DFT results

rhombohedral NiAlF6 (space group R-3, no. 148), at the lattice parameters of CrNiF6
functional: HSE06
magnetic moment per atom: 0.38 μ_B/atom

Rb2USb3O12 (space group R-3m)
functional: r2SCAN
magnetic moment per atom: 0.06 μ_B/atom

orthorhombic Rh2Co3Ru3 (space group Pmm2, no. 25)
functional: BEEF-vdW
magnetic moment per atom: 0.60 μ_B/atom

tetragonal V6CN2 (space group P4_2/mnm, no. 136)
functional: r2SCAN
magnetic moment per atom: 0.06 μ_B/atom

orthorhombic CaNa2SiS4 (space group P2_12_12, no. 18)
functional: HSE06
magnetic moment per atom: 0.00 μ_B/atom

Rb2BaNpS4 (space group P2/m)
functional: r2SCAN+rVV10
magnetic moment per atom: 0.38 μ_B/atom

tetragonal CuNiNb6 (space group I4/mmm, no. 139)
functional: r2SCAN
magnetic moment per atom: 0.00 μ_B/atom

Ta2Nb5V (space group I4/mmm)
functional: r2SCAN
magnetic moment per atom: 0.00 μ_B/atom